Simulation summary

compound; symmetry; case; functional; remark; result
ScHfP; No. 129; -; HSEsol; -; density of states within about 0.2 eV of the Fermi energy 0.567 states/eV per atom
CdSnSeTe; -; sheet; DFT-r2SCAN; -; lowest zone-centre optic mode frequency (negative when imaginary) 17.44 cm-1
CuMnCl6; No. 12; -; r2SCAN + spin-orbit coupling; -; net spin magnetization 0.13 T
LiAlB2O5; No. 15; at T = 300 K; DFT-r2SCAN; -; cubic anharmonicity of the forces at classical thermal amplitudes as a percentage of the harmonic term 13
1:2 ordered perovskite Ba3MgNb2O9; -; -; DFT-r2SCAN; -; "Fröhlich effective mass for holes 1.9 m_0; Fröhlich effective mass for electrons 0.93 m_0"
La2UN4; Pbam; -; DFT-r2SCAN; -; "hole effective mass along the c axis 1.3 m_0; hole effective mass along the a axis 1.6 m_0; mh* (∥ b) 4.5 m_0"
Mg6Sn2Si; Immm; at 300 K; DFT-r2SCAN; -; "frequency at which the normalised accumulated lattice thermal conductivity for 100 nm crystallites reaches 50% 69 cm-1; frequency at which the normalised accumulated lattice thermal conductivity for 100 nm crystallites reaches 90% 205 cm-1"
Sn2(SO4)F2·H2O; No. 14; -; r2SCAN+rVV10; -; conduction-band effective mass 1.30 m_0
ordered Hf0.5Zr0.5GeSb; No. 99; -; DFT-r2SCAN; -; formation energy per atom -0.6 eV atom⁻¹
W2GaSi2; No. 129; spin-paired calculation; DFT-r2SCAN; -; "mass density 11.56 g cm⁻³; cohesive energy 5.76 eV atom⁻¹; DOS at EF 0.299 per eV per atom"
Rb2AgBr3Cl; No. 38; -; DFT-PBEsol; -; lowest zone-centre optic mode frequency (negative when imaginary) 52.13 cm-1
N3Cl; No. 36; -; r2SCAN0; -; theoretical Eg^dir 4.639 eV
Fe3Ni3Sb4; P2/m; -; r2SCAN+rVV10; the magnetic order is undecided; net magnetization 0.8 μB per atom
Co8H; P-3m1; -; DFT-r2SCAN; -; net magnetization 1.6 μB per atom
Ta2Nb3Mo4; No. 164; -; DFT-r2SCAN; -; "CIELAB lightness L* 81; color coordinate a* 1; CIELAB b* 1; CIELAB chroma C* 1"
Nb3TeI7; No. 156; -; rev-vdW-DF2; -; formation energy per atom -0.8 eV atom⁻¹